Ag2TeCl6 in P-31m by r²SCAN+rVV10 => net moment 0.00 μB per formula unit
CdZnOF2 in #5 by rev-vdW-DF2 => net moment 0.00 μB per formula unit
Sc3Cu3Zn in #63 by r²SCAN => net moment 0.00 μB per formula unit
Cs6MgO4 in #186 by r²SCAN+rVV10 => net moment 0.00 μB per formula unit
Cs4AsO3 in #166 by r²SCAN+rVV10 (remark: the magnetic order is undecided) => net moment 0.46 μB per formula unit
Co4Cu3Be2Al3 in #123 by r²SCAN => net moment 0.00 μB per formula unit
YCu7O12 in #204 by r²SCAN => net moment 0.00 μB per formula unit
L10 NiFe by r²SCAN => net moment 3.42 μB per formula unit